Calculated properties

- tetragonal B1 K1 P2 Rb2 (space group I4/mmm, tetragonal): DFT (PBEsol) calculated band-gap energy 1.16 eV
- monoclinic O9 Pb3 Sn1 Ti1 Zr1 (space group Cm, monoclinic), -0.5% equibiaxial strain in (010): r2SCAN meta-GGA orientationally averaged effective hole mass (harmonic average) 0.720 m_e, ΔE vs. the undeformed cell 0.532 meV atom⁻¹, direction-averaged in-plane stress σip (positive for tension) -1.137 GPa
- monoclinic Au3 Ga1 Se2 Te2 (space group Cm, monoclinic), superlattice with a 2 + 2 repeat: r2SCAN meta-GGA average nearest-neighbor distance around Te (CN = 4) 2.680 Å, average nearest-neighbor distance around Se (CN = 4) 2.546 Å
- Mn15TcN16 (space group Im-3m): r2SCAN meta-GGA max. atomic moment 3.33 Bohr magnetons, Js 0.08 T, Fermi-level spin polarization magnitude 3 %, energy by which FM order is favored over the best competing order -118 meV per magnetic atom